Calculated properties

SrCuScTe2S (Cmcm) by HSE06 with spin–orbit coupling => undoped conductivity over relaxation time (a, 600 K) 0.00086 ×10¹⁸ per Ω m s, undoped conductivity over relaxation time (a, 900 K) 0.031 ×10¹⁸ per Ω m s, undoped conductivity over relaxation time (b, 600 K) 0.00042 ×10¹⁸ per Ω m s, undoped conductivity over relaxation time (b, 900 K) 0.015 ×10¹⁸ per Ω m s, undoped conductivity over relaxation time (c, 600 K) 0.00020 ×10¹⁸ per Ω m s, undoped conductivity over relaxation time (c, 900 K) 0.0065 ×10¹⁸ per Ω m s
KNa2 (P63/mmc), (10-10) surface, 12.7 Å film by DFT-PBEsol (remark: doubtful) => density of states within about 0.2 eV of the Fermi level 0.541 states/eV per atom
Sr<sub>2</sub>LuWO<sub>6</sub> (C2/m) by r²SCAN+U => gap slope with pressure -9.2 meV/GPa, calculated gap slope with log volume 1.43 eV, calculated least direct gap slope with log volume 1.06 eV, log moment slope with log volume 0.23, hydrostatic bulk modulus 155 GPa
W<sub>3</sub>Mo<sub>5</sub> (Pmm2) by DFT-r2SCAN => elastic constant (C11) 515 GPa, elastic constant (C12) 177 GPa, elastic constant (C13) 178 GPa, elastic constant (C22) 470 GPa, elastic constant (C23) 223 GPa, elastic constant (C33) 467 GPa
Hf<sub>2</sub>Zr<sub>5</sub>C<sub>7</sub> (R-3m), neutral zirconium-site vacancy (site 1 of 3), 42-atom cell, chemical potentials of the pure elements by DFT-PBEsol => formation energy 9.75 eV
Sr<sub>3</sub>InRhO<sub>6</sub> (R-3c), electron carriers by HSE06 with spin–orbit coupling => Seebeck coefficient at 600 K (doping 1e+18 per cm³) -474 μV/K, Seebeck coefficient at 600 K (doping 1e+19 per cm³) -279 μV/K, Seebeck coefficient at 600 K (doping 1e+20 per cm³) -112 μV/K
SrMg<sub>2</sub>Ag<sub>4</sub> (I4/mmm) by DFT-r2SCAN => absorption of a small sphere in water (400 to 700 nm) 25 μm²/μm³, absorption of a small sphere in water (700 to 1350 nm) 2.7 μm²/μm³
Y2SiO4S (Pbcm), (011) surface, ending in O over S by DFT-r2SCAN => outer atoms move out from slab middle (O) 0.02 Å